## SrSi6N8 (space group Imm2)
HSE06 results
high-frequency dielectric constant ε_∞: 4.19
refractive index: 2.05
birefringence Δn: 0.051
sub-bandgap reflectance: 0.118
electronic polarisability: 21.7 Å³ per formula unit

## magnesium mercury cadmium sulfide (MgHg2CdS4) (space group I-42m)
r2SCAN and r2SCAN+rVV10 results
high-frequency dielectric constant ε_∞: 6.24
ionic part of the relative permittivity: 6.99
refractive index: 2.50
birefringence Δn: 0.050
sub-bandgap reflectance: 0.183
electronic polarisability: 29.9 Å³ per formula unit

## ZnGa2Te3S (space group P1)
HSE06 results
high-frequency dielectric constant ε_∞: 7.81
refractive index: 2.80
birefringence Δn: 0.111
sub-bandgap reflectance: 0.224
electronic polarisability: 32.1 Å³ per formula unit

## Cd3Se2S (space group Cc)
HSE06 results
high-frequency dielectric constant ε_∞: 5.78
refractive index: 2.40
birefringence Δn: 0.002
sub-bandgap reflectance: 0.170
electronic polarisability: 23.9 Å³ per formula unit

## SrGaPO (space group P63mc)
r²SCAN results
high-frequency dielectric constant ε_∞: 6.24
ionic part of the relative permittivity: 5.24
refractive index: 2.50
birefringence Δn: 0.517
sub-bandgap reflectance: 0.183
electronic polarisability: 11.9 Å³ per formula unit

## green phase CuTm2BaO5
RPBE results
high-frequency dielectric constant ε_∞: 6.13

## Li2CN2 (lithium cyanamide) (space group I4/mmm)
r²SCAN results
high-frequency dielectric constant ε_∞: 2.62
ionic part of the relative permittivity: 2.39
refractive index: 1.62
birefringence Δn: 0.413
sub-bandgap reflectance: 0.056
electronic polarisability: 4.88 Å³ per formula unit

## BaTe2 (barium ditelluride) (space group I4/mcm)
HSE06 results
high-frequency dielectric constant ε_∞: 7.14
refractive index: 2.67
birefringence Δn: 0.528
sub-bandgap reflectance: 0.207
electronic polarisability: 18.6 Å³ per formula unit

## MnBa3Ge2O8 (space group P-3m1)
r2SCAN+U and HSE06 results
remark: has imaginary modes
high-frequency dielectric constant ε_∞: 3.48
refractive index: 1.87
birefringence Δn: 0.062
sub-bandgap reflectance: 0.091
electronic polarisability: 23.3 Å³ per formula unit
highest polar longitudinal optical phonon frequency: 877 1/cm

## BaMnO3 (space group P63mc), on the r2SCAN+U structure
r2SCAN+U with independent particles and G0W0's gap results
high-frequency dielectric constant ε_∞: 4.55

## Ba8Bi4O17 (space group P1)
HSE06 results
high-frequency dielectric constant ε_∞: 4.41
refractive index: 2.10
birefringence Δn: 0.104
sub-bandgap reflectance: 0.126
electronic polarisability: 67.4 Å³ per formula unit

## copper gallium fluoride (CuGaF5) (space group Immm)
r2SCAN and HSE06 results
remark: has imaginary modes
high-frequency dielectric constant ε_∞: 2.22
refractive index: 1.49
birefringence Δn: 0.038
sub-bandgap reflectance: 0.039
electronic polarisability: 5.92 Å³ per formula unit
highest polar longitudinal optical phonon frequency: 731 1/cm

## Mn2GaCr3S8 (space group R-3m)
r2SCAN and PBEsol+U results
high-frequency dielectric constant ε_∞: 8.78
ionic part of the relative permittivity: 3.70
refractive index: 2.96
birefringence Δn: 0.088
sub-bandgap reflectance: 0.245
electronic polarisability: 44.9 Å³ per formula unit

## GdS2 (gadolinium disulfide) (space group P21/c)
r2SCAN and PBEsol results
high-frequency dielectric constant ε_∞: 10.9
ionic part of the relative permittivity: 12.1
refractive index: 3.30
birefringence Δn: 0.562
sub-bandgap reflectance: 0.286
electronic polarisability: 11.4 Å³ per formula unit

## GaZn3YBaO7 (space group P63mc)
r²SCAN results
remark: has imaginary modes
high-frequency dielectric constant ε_∞: 3.77
refractive index: 1.94
birefringence Δn: 0.000
sub-bandgap reflectance: 0.103
electronic polarisability: 20.5 Å³ per formula unit
highest polar longitudinal optical phonon frequency: 680 1/cm

## manganocolumbite (manganese niobate)
revPBE+D3 results
remark: D3 may have made this false
high-frequency dielectric constant ε_∞: 7.00

## zircon-type ScVO4 (space group I41/amd)
r²SCAN results
high-frequency dielectric constant ε_∞: 4.66
ionic part of the relative permittivity: 12.9
refractive index: 2.16
birefringence Δn: 0.187
sub-bandgap reflectance: 0.135
electronic polarisability: 9.22 Å³ per formula unit

## barium manganese hafnium oxide (Ba4Mn3HfO12) (space group R-3m)
HSE06 results
high-frequency dielectric constant ε_∞: 4.84
refractive index: 2.20
birefringence Δn: 0.210
sub-bandgap reflectance: 0.141
electronic polarisability: 35.8 Å³ per formula unit

## MgGa2S4 (magnesium thiogallate) (space group C2/c), on the r2SCAN+D4 structure
r²SCAN results
high-frequency dielectric constant ε_∞: 5.21

## CoTi2O5 (space group C2/c)
r2SCAN+U and HSE06 results
high-frequency dielectric constant ε_∞: 5.29
ionic part of the relative permittivity: 23.7
refractive index: 2.30
birefringence Δn: 0.091
sub-bandgap reflectance: 0.155
electronic polarisability: 12.0 Å³ per formula unit

## SrMgSnP2O8 (space group P-1)
HSE06 results
high-frequency dielectric constant ε_∞: 2.82
refractive index: 1.68
birefringence Δn: 0.045
sub-bandgap reflectance: 0.064
electronic polarisability: 17.1 Å³ per formula unit

## SrCu2O2 (space group I41/amd)
r²SCAN results
high-frequency dielectric constant ε_∞: 5.56
ionic part of the relative permittivity: 7.99
refractive index: 2.36
birefringence Δn: 0.071
sub-bandgap reflectance: 0.164
electronic polarisability: 10.5 Å³ per formula unit

## magnesium tin oxide (Mg2Sn3O8) (space group C2/m)
r²SCAN results
high-frequency dielectric constant ε_∞: 3.43
ionic part of the relative permittivity: 5.56
refractive index: 1.85
birefringence Δn: 0.158
sub-bandgap reflectance: 0.089
electronic polarisability: 17.3 Å³ per formula unit

## Cs2MnV2O6Br2 (space group Cmm2)
r2SCAN+U and HSE06 results
high-frequency dielectric constant ε_∞: 3.20
ionic part of the relative permittivity: 9.80
refractive index: 1.79
birefringence Δn: 0.085
sub-bandgap reflectance: 0.080
electronic polarisability: 29.2 Å³ per formula unit

## seligmannite CuPbAsS3
revPBE results
high-frequency dielectric constant ε_∞: 8.42

## ordered Ge0.75Si0.25O2 (space group P3221)
r2SCANh results
high-frequency dielectric constant ε_∞: 2.69
lowest zone-center optical phonon frequency: 58 1/cm
highest phonon frequency at Γ with the non-analytical term correction: 1108 1/cm

## PtSeS (space group P21/m)
HSE06 results
high-frequency dielectric constant ε_∞: 15.1
refractive index: 3.88
birefringence Δn: 1.148
sub-bandgap reflectance: 0.348
electronic polarisability: 11.9 Å³ per formula unit

## Sn(SeO3)2 (tin(IV) selenite) (space group Pa-3)
r²SCAN results
high-frequency dielectric constant ε_∞: 3.24
ionic part of the relative permittivity: 3.25
refractive index: 1.80
birefringence Δn: 0.000
sub-bandgap reflectance: 0.082
electronic polarisability: 14.2 Å³ per formula unit

## K3VO10S2 (space group P21)
r²SCAN results
high-frequency dielectric constant ε_∞: 2.34
ionic part of the relative permittivity: 3.31
refractive index: 1.53
birefringence Δn: 0.039
sub-bandgap reflectance: 0.044
electronic polarisability: 19.0 Å³ per formula unit

## Th2N2Se (space group P-3m1)
HSE06 results
high-frequency dielectric constant ε_∞: 7.01
refractive index: 2.65
birefringence Δn: 0.049
sub-bandgap reflectance: 0.204
electronic polarisability: 16.2 Å³ per formula unit

## KCdZn2B2O6F (space group P-31c)
r²SCAN results
high-frequency dielectric constant ε_∞: 2.85
ionic part of the relative permittivity: 4.73
refractive index: 1.69
birefringence Δn: 0.127
sub-bandgap reflectance: 0.065
electronic polarisability: 15.0 Å³ per formula unit

## strontium platinum oxide (Sr2PtO3) (space group Immm)
HSE06 results
high-frequency dielectric constant ε_∞: 4.62
refractive index: 2.15
birefringence Δn: 0.061
sub-bandgap reflectance: 0.133
electronic polarisability: 11.9 Å³ per formula unit